Calculated properties

When Rb3Pu2ZrSe6 in C2/m is calculated with HSE06, the calculated band gap is 0.13 eV.